Simulation summary

[r2SCAN meta-GGA] Co5Ga4Ge (space group P4/mmm): Co 3d contribution to N(EF) in states per eV per Co atom = 0.47, Ga 4s contribution to N(EF) in states per eV per Ga atom = 0.020, Ga 4p contribution to N(EF) in states per eV per Ga atom = 0.11, Ge 4s contribution to N(EF) in states per eV per Ge atom = 0.093, Ge 4p contribution to N(EF) in states per eV per Ge atom = 0.17
[r2SCAN+rVV10] ScUTe3 (space group Cmcm): Sc 3d contribution to N(EF) in states per eV per Sc atom = 0.14, U 6d contribution to N(EF) in states per eV per U atom = 0.078, U 5f contribution to N(EF) in states per eV per U atom = 0.42, Te 5s contribution to N(EF) in states per eV per Te atom = 0.00, Te 5p contribution to N(EF) in states per eV per Te atom = 0.022
[r2SCAN meta-GGA] HfZr2Ni4Si4 (space group Immm): Hf 5d contribution to N(EF) in states per eV per Hf atom = 0.19, Zr 4d contribution to N(EF) in states per eV per Zr atom = 0.29, Ni 3d contribution to N(EF) in states per eV per Ni atom = 0.31, Si 3p contribution to N(EF) in states per eV per Si atom = 0.13
[r2SCAN meta-GGA] TiFeB3 (space group Cmcm): Ti 3d contribution to N(EF) in states per eV per Ti atom = 0.43, Fe 3d contribution to N(EF) in states per eV per Fe atom = 0.66, B 2p contribution to N(EF) in states per eV per B atom = 0.064
[r2SCAN meta-GGA] Ca5Zn4In (space group P4/mmm): Ca 3d contribution to N(EF) in states per eV per Ca atom = 0.56, Zn 3d contribution to N(EF) in states per eV per Zn atom = 0.005, In 5s contribution to N(EF) in states per eV per In atom = 0.047, In 5p contribution to N(EF) in states per eV per In atom = 0.55
[r2SCAN meta-GGA] Ta3Nb2In (space group C2/m): Ta 5d contribution to N(EF) in states per eV per Ta atom = 0.83, Nb 4d contribution to N(EF) in states per eV per Nb atom = 0.86, In 5s contribution to N(EF) in states per eV per In atom = 0.060, In 5p contribution to N(EF) in states per eV per In atom = 0.37
[r2SCAN meta-GGA] La4Ru2Pt (space group Cc): La 5d contribution to N(EF) in states per eV per La atom = 0.56, La 4f contribution to N(EF) in states per eV per La atom = 0.054, Ru 4d contribution to N(EF) in states per eV per Ru atom = 0.39, Pt 5d contribution to N(EF) in states per eV per Pt atom = 0.077
[r2SCAN meta-GGA] Y3GeC (space group Pnma): Y 4d contribution to N(EF) in states per eV per Y atom = 0.60, Ge 4s contribution to N(EF) in states per eV per Ge atom = 0.016, Ge 4p contribution to N(EF) in states per eV per Ge atom = 0.14, C 2p contribution to N(EF) in states per eV per C atom = 0.085
[r2SCAN meta-GGA] Au2PdAl (space group Fmmm): Au 5d contribution to N(EF) in states per eV per Au atom = 0.092, Pd 4d contribution to N(EF) in states per eV per Pd atom = 0.26, Al 3p contribution to N(EF) in states per eV per Al atom = 0.34
[r2SCAN meta-GGA] Y3Mg3CuGaAl (space group P-6): Y 4d contribution to N(EF) in states per eV per Y atom = 0.67, Cu 3d contribution to N(EF) in states per eV per Cu atom = 0.038, Ga 4s contribution to N(EF) in states per eV per Ga atom = 0.009, Ga 4p contribution to N(EF) in states per eV per Ga atom = 0.30, Al 3p contribution to N(EF) in states per eV per Al atom = 0.44
[r2SCAN meta-GGA] Pt3Cu4Zn (space group Immm): Pt 5d contribution to N(EF) in states per eV per Pt atom = 0.41, Cu 3d contribution to N(EF) in states per eV per Cu atom = 0.12, Zn 3d contribution to N(EF) in states per eV per Zn atom = 0.011
[r2SCAN meta-GGA] BaCu5Ga2 (space group Immm): Ba 5d contribution to N(EF) in states per eV per Ba atom = 0.66, Cu 3d contribution to N(EF) in states per eV per Cu atom = 0.11, Ga 4s contribution to N(EF) in states per eV per Ga atom = 0.071, Ga 4p contribution to N(EF) in states per eV per Ga atom = 0.73
[r2SCAN meta-GGA] ZrNb2Si2 (space group P4/mbm): Zr 4d contribution to N(EF) in states per eV per Zr atom = 0.36, Nb 4d contribution to N(EF) in states per eV per Nb atom = 0.37, Si 3p contribution to N(EF) in states per eV per Si atom = 0.046
[r2SCAN meta-GGA] Mg2AgZn (space group P4/mmm): Ag 4d contribution to N(EF) in states per eV per Ag atom = 0.023, Zn 3d contribution to N(EF) in states per eV per Zn atom = 0.003
[r2SCAN meta-GGA] La2Rh2Zn15 (space group R-3m): La 5d contribution to N(EF) in states per eV per La atom = 0.85, La 4f contribution to N(EF) in states per eV per La atom = 0.087, Rh 4d contribution to N(EF) in states per eV per Rh atom = 0.62, Zn 3d contribution to N(EF) in states per eV per Zn atom = 0.009
[r2SCAN meta-GGA] LaRhGa5 (space group P4/mmm): La 5d contribution to N(EF) in states per eV per La atom = 0.30, La 4f contribution to N(EF) in states per eV per La atom = 0.12, Rh 4d contribution to N(EF) in states per eV per Rh atom = 0.30, Ga 4s contribution to N(EF) in states per eV per Ga atom = 0.050, Ga 4p contribution to N(EF) in states per eV per Ga atom = 0.21
[r2SCAN meta-GGA] PrRhC2 (space group Amm2): Pr 5d contribution to N(EF) in states per eV per Pr atom = 0.21, Rh 4d contribution to N(EF) in states per eV per Rh atom = 0.25, C 2p contribution to N(EF) in states per eV per C atom = 0.089
[r2SCAN meta-GGA] Y2CoIrGa (space group Imm2): Y 4d contribution to N(EF) in states per eV per Y atom = 0.48, Co 3d contribution to N(EF) in states per eV per Co atom = 0.52, Ir 5d contribution to N(EF) in states per eV per Ir atom = 0.32, Ga 4s contribution to N(EF) in states per eV per Ga atom = 0.026, Ga 4p contribution to N(EF) in states per eV per Ga atom = 0.55
[r2SCAN meta-GGA] Hf4InC2S (space group P-6m2): Hf 5d contribution to N(EF) in states per eV per Hf atom = 0.29, In 5s contribution to N(EF) in states per eV per In atom = 0.025, In 5p contribution to N(EF) in states per eV per In atom = 0.096, C 2p contribution to N(EF) in states per eV per C atom = 0.021, S 3p contribution to N(EF) in states per eV per S atom = 0.018
[r2SCAN meta-GGA] YZnAl (space group Ima2): Y 4d contribution to N(EF) in states per eV per Y atom = 0.84, Zn 3d contribution to N(EF) in states per eV per Zn atom = 0.012, Al 3p contribution to N(EF) in states per eV per Al atom = 0.27
[r2SCAN meta-GGA] Y3IrPt2In2Sn (space group Amm2): Y 4d contribution to N(EF) in states per eV per Y atom = 0.87, Ir 5d contribution to N(EF) in states per eV per Ir atom = 0.55, Pt 5d contribution to N(EF) in states per eV per Pt atom = 0.18, In 5s contribution to N(EF) in states per eV per In atom = 0.023, In 5p contribution to N(EF) in states per eV per In atom = 0.69, Sn 5s contribution to N(EF) in states per eV per Sn atom = 0.022
[r2SCAN meta-GGA] CrSn2Se4 (space group Pbam): Cr 3d contribution to N(EF) in states per eV per Cr atom = 0.30, Sn 5s contribution to N(EF) in states per eV per Sn atom = 0.23, Sn 5p contribution to N(EF) in states per eV per Sn atom = 0.18, Se 4p contribution to N(EF) in states per eV per Se atom = 0.37
[r2SCAN meta-GGA] Ti5NbIn2 (space group I4/mmm): Ti 3d contribution to N(EF) in states per eV per Ti atom = 0.87, Nb 4d contribution to N(EF) in states per eV per Nb atom = 0.52, In 5s contribution to N(EF) in states per eV per In atom = 0.013, In 5p contribution to N(EF) in states per eV per In atom = 0.26
[r2SCAN+U] Ag2Ni2AsO6 (space group C2/m): Ag 4d contribution to N(EF) in states per eV per Ag atom = 0.15, Ni 3d contribution to N(EF) in states per eV per Ni atom = 0.32, As 4s contribution to N(EF) in states per eV per As atom = 0.001, As 4p contribution to N(EF) in states per eV per As atom = 0.004, O 2p contribution to N(EF) in states per eV per O atom = 0.36